First-principles data

Within PBEsol, Ni7Nd2P4 (space group Pmn21) is found to have a Tc for a Coulomb pseudopotential of 0.10 with 4f moments neglected of 0.16 K and a Tc for a Coulomb pseudopotential of 0.16 with 4f moments neglected of 0.00 K.

AlAuPr (space group Pnma) was studied in r²SCAN, where its Tc for a Coulomb pseudopotential of 0.10 with 4f moments neglected equals 4.0 K and its Tc for a Coulomb pseudopotential of 0.16 with 4f moments neglected equals 2.1 K.